{"compound": "beta-cristobalite silicon(IV) oxide", "space_group": "I-42d", "system": "-1.5% biaxial strain in the (110) plane", "method": "r²SCAN", "out-of-plane strain ε⊥ for the (110) orientation [%]": 0.195}
{"compound": "magnesium zinc oxide (MgZnO2)", "space_group": "P4/mmm", "system": "+1.6% biaxial strain in the (110) plane", "method": "PBEsol", "out-of-plane strain ε⊥ for the (110) orientation [%]": -1.334}
{"compound": "zinc-blende ZnTe", "system": "-1.5% biaxial strain in the (110) plane", "method": "PBEsol", "remark": "doubtful", "out-of-plane strain ε⊥ for the (110) orientation [%]": 1.362}